Simulation summary

With r2SCAN+rVV10, we obtain for C16H36Ag2N8O8 (P-1) an electron effective mass at 20° from the a axis of 1.1 m_0, a conduction-band effective mass at 17° from the normal to the (001) plane of 1.4 m_0 and an electron effective mass at 20° from the b axis of 1.7 m_0.
Calculations on Sc4PdAgZn2 (R-3m, No. 166) with r²SCAN yield a heat of formation of -0.49 eV per atom.